DFT results

Task: estimate the DFT (r2SCAN) result for CdCoTb₄ (F4̄3m).
Answer: intraband plasma frequency 1.82 eV, Fermi velocity v_F (rms) 2.20 ×10⁵ m/s and ρλ 34.7 ×10⁻¹⁶ Ω m²